| Crystal | Space group | System | Method | Remark | Result |
|---|---|---|---|---|---|
| Ge substituting for Si at the TiC(111)/4H-SiC(000-1) interface | - | 3.05×10¹⁴ cm⁻² | r2SCAN | an idealized interface; this method failed its lab check on Si and Ge | E_seg (bulk 4H-SiC → interface) 0.03 eV; change in electron barrier height upon doping -0.02 eV |
| amorphous Si69Zr24B7 oxide | - | - | r2SCAN+rVV10 | a learned potential made the glass; the cells have voids | clamped-ion relative permittivity 2.54; ε_static 5.89 |
| H4LiPd3 | Pm-3m | - | r2SCAN | - | rigidity modulus 47 GPa; modulus of elasticity 127 GPa |
| RbLi2PuBr6 | R3 | - | r2SCAN+rVV10 | - | magnitude of m_s(Pu) with SOC 4.64 μB; total spin moment M_spin with spin–orbit coupling (SOC) 4.86 μB per formula unit |
| Cs3F9Na2Y | P-3m1 | - | HSE06 | - | calculated bandgap 0.00 eV |
| lithium strontium phosphate | P61 | T = 300 K | r2SCAN | - | ω at 50% κ_ph accumulation (100 nm grains) 56 cm⁻¹; ω at 90% κ_ph accumulation (100 nm grains) 158 cm⁻¹ |
| Hf2Te2W | I4/mmm | - | r2SCAN+rVV10 | - | formation enthalpy -0.52 eV atom⁻¹ |
| K3Ho(PO4)2 | P21/m | at 300 K | r2SCAN | - | cubic anharmonicity of the forces at classical thermal amplitudes as a percentage of the harmonic term 14; coherences' conductivity κ_C as a percentage of total lattice thermal conductivity 22 |